First-principles data

- SrBi(BF4)F6 (space group P21/c): r²SCAN average partial charge on strontium by Bader partitioning 1.79 e, average partial charge on bismuth by Bader partitioning 3.04 e, average partial charge on boron by Bader partitioning 2.53 e, average partial charge on fluorine by Bader partitioning -0.74 e